Simulation summary

YIr<sub>3</sub>Ga<sub>2</sub> (space group P6/mmm) by r²SCAN => enthalpy of formation -0.71 eV/atom
VTcCl6 (space group P-31m) by r2SCAN+U+rVV10 => enthalpy of formation -1.16 eV/atom
wurtzite CuCl (space group P6<sub>3</sub>mc) by MACE-MPA-0 (machine-learned potential) => enthalpy of formation -0.48 eV/atom; vs measured: CuCl (F-43m): formation enthalpy = -137.2 kJ/mol, or -0.711 eV/atom
RbBH<sub>4</sub> (space group F-43m) by r²SCAN => enthalpy of formation -0.43 eV/atom; vs measured: RbBH4 (Fm-3m): formation enthalpy = -0.425 eV/atom (298 K)
Re<sub>2</sub>OsRh<sub>2</sub>Al<sub>4</sub> (space group I4/mmm) by r²SCAN => enthalpy of formation -0.73 eV/atom
LiCuAl<sub>6</sub> (space group Fm-3m) by r²SCAN => enthalpy of formation -0.04 eV/atom
double perovskite Ba<sub>2</sub>InTaO<sub>6</sub> by r²SCAN => enthalpy of formation -2.98 eV/atom
CrTiN2 (space group R-3m) by r²SCAN => enthalpy of formation -1.37 eV/atom
Pd3Be (space group P4/mmm) by r²SCAN => enthalpy of formation -0.39 eV/atom
Ca3CdAl6O12 (space group R3m) by r²SCAN => enthalpy of formation -3.04 eV/atom
Ti<sub>5</sub>AlSn<sub>2</sub> (space group I4/mcm) by r²SCAN => enthalpy of formation -0.41 eV/atom
Mg<sub>4</sub>PdO<sub>5</sub> (space group C2/m) by GGA-PBE => enthalpy of formation -2.16 eV/atom
KS3Br (space group R3m) by r²SCAN (remark: doubtful) => enthalpy of formation -0.41 eV/atom
LiSbSe<sub>2</sub> (space group Cm) by r²SCAN => enthalpy of formation -0.71 eV/atom
anti-CdI2-type Ti2O (space group P-3m1) by GGA-PBEsol (remark: doubtful: it includes the strain energy of another functional's geometry) => enthalpy of formation -1.92 eV/atom
Gd<sub>2</sub>BeO<sub>4</sub> (space group Pnma) by r²SCAN => enthalpy of formation -3.48 eV/atom
Hf<sub>2</sub>TeSe (space group P4mm) by r2SCAN+rVV10 => enthalpy of formation -1.02 eV/atom
La2MgRu3 (space group R-3m) by r²SCAN => enthalpy of formation -0.12 eV/atom
Na<sub>5</sub>FeS<sub>4</sub> (space group P2<sub>1</sub>/m) by r2SCAN+rVV10 => enthalpy of formation -1.14 eV/atom
Co<sub>2</sub>Ir<sub>3</sub>Pd<sub>3</sub> (space group P-3m1) by r²SCAN => enthalpy of formation 0.02 eV/atom
BaHg2 (space group P6/mmm) by r²SCAN => enthalpy of formation -0.59 eV/atom
BN (space group F-43m) by PBE+D3(BJ) => enthalpy of formation -1.34 eV/atom; vs measured: formation enthalpy = -266.1 kJ/mol (cubic (c-BN), 298 K)
Y<sub>2</sub>TiAl<sub>3</sub> (space group R-3m) by r²SCAN => enthalpy of formation -0.49 eV/atom
CsGaTe<sub>2</sub> (space group C2/c) by r2SCAN+rVV10 => enthalpy of formation -0.90 eV/atom
PdBi<sub>2</sub> (space group Cmce) by r²SCAN => enthalpy of formation -0.11 eV/atom
PbMn<sub>2</sub>O<sub>6</sub> (space group P-31m) by r2SCAN+U => enthalpy of formation -1.61 eV/atom
beta-LiAsSe<sub>2</sub> by PBE+D2 => enthalpy of formation -0.64 eV/atom
MgCdZn2O4 (space group P4/mmm), 2 + 2 superlattice by SevenNet-l3i5 (machine-learned potential) => enthalpy of formation -1.51 eV/atom
KYCu<sub>2</sub>O<sub>4</sub> (space group P4/mmm) by r²SCAN => enthalpy of formation -1.89 eV/atom
NpTc<sub>3</sub>C (space group Pm-3m) by r²SCAN => enthalpy of formation -0.11 eV/atom
TiF<sub>2</sub> (space group P4<sub>2</sub>/mnm) by r2SCAN+U => enthalpy of formation -3.29 eV/atom
TiSiC<sub>2</sub> (space group P6<sub>3</sub>mc) by GGA-PBEsol (remark: doubtful: it includes the strain energy of another functional's geometry) => enthalpy of formation -0.10 eV/atom